Computed values

Compound; Space group; Functional; Remark; Total spin moment per formula unit [μB]
Cs₃ErAs₂; #72; DFT-r2SCAN; 4f moments left out; 0.00
Mg3NiN; Pm-3m; DFT-r2SCAN; -; 0.00
calcite-type InBO3; R-3c; DFT-r2SCAN; -; 0.00
Rh3CoCu6Al2; Cm; DFT-PBEsol; another spin order may be lower; 2.24